Simulation summary

Task: estimate the r2SCAN meta-GGA result for Sr₂NiIr₃Sb₄ (P4̄m2).
Answer: E_above_hull 40 meV atom⁻¹, cohesive energy E_c 4.55 eV per atom, density of states at the Fermi level 0.53 per eV per atom, band-structure Sommerfeld coefficient γ_band 12.6 mJ/(mol K²), density ρ 9.79 g/cc and SOC-corrected formation energy -0.557 eV per atom

Task: estimate the r2SCAN meta-GGA result for ordered Hf₀.₅Ti₀.₅Fe₂ (F4̄3m).
Answer: E_above_hull 0.0 meV atom⁻¹, cohesive energy E_c 5.19 eV per atom, density of states at the Fermi level 0.59 per eV per atom, band-structure Sommerfeld coefficient γ_band 4.14 mJ/(mol K²), density ρ 8.96 g/cc and SOC-corrected formation energy -0.243 eV per atom

Task: estimate the r2SCAN meta-GGA result for Nb2VTe4 (C2/m).
Answer: E_above_hull 9 meV atom⁻¹, cohesive energy E_c 4.38 eV per atom, density of states at the Fermi level 0.43 per eV per atom, band-structure Sommerfeld coefficient γ_band 7.14 mJ/(mol K²), density ρ 7.26 g/cc and SOC-corrected formation energy -0.569 eV per atom

Q: What does r2SCAN meta-GGA give for NbV₆Mo₁₂ (P1̄)?
A: The E_above_hull is 23 meV atom⁻¹, the cohesive energy E_c is 5.48 eV per atom, the density of states at the Fermi level is 0.54 per eV per atom, the band-structure Sommerfeld coefficient γ_band is 23.9 mJ/(mol K²) and the density ρ is 9.06 g/cc.

Task: estimate the r2SCAN meta-GGA result for Ni21Ge2B6 (Fm-3m).
Answer: E_above_hull 0.0 meV atom⁻¹, cohesive energy E_c 5.18 eV per atom, density of states at the Fermi level 0.56 per eV per atom, band-structure Sommerfeld coefficient γ_band 38.3 mJ/(mol K²) and density ρ 8.59 g/cc

Q: What does r2SCAN+U give for Pu₇SbBr₁₂ (R3̄)?
A: The E_above_hull is 0.0 meV atom⁻¹, the density of states at the Fermi level is 0.32 per eV per atom, the band-structure Sommerfeld coefficient γ_band is 15.0 mJ/(mol K²), the density ρ is 6.01 g/cc and the Fermi-level density of states g(E_F) in the presence of SOC is 0.77 per eV per atom.

Task: estimate the r2SCAN meta-GGA result for Mg₂ScTa₃N₆ (C2/m).
Answer: E_above_hull 104 meV atom⁻¹, cohesive energy E_c 6.43 eV per atom, density of states at the Fermi level 0.30 per eV per atom, band-structure Sommerfeld coefficient γ_band 8.5 mJ/(mol K²), density ρ 9.48 g/cc and SOC-corrected formation energy -1.423 eV per atom

Q: What does r2SCAN+rVV10 give for ScPuI₄ (P2/m)?
A: The E_above_hull is 32 meV atom⁻¹, the cohesive energy E_c is 3.61 eV per atom, the density of states at the Fermi level is 0.36 per eV per atom, the band-structure Sommerfeld coefficient γ_band is 5.10 mJ/(mol K²), the density ρ is 6.00 g/cc and the SOC-corrected formation energy is -1.268 eV per atom.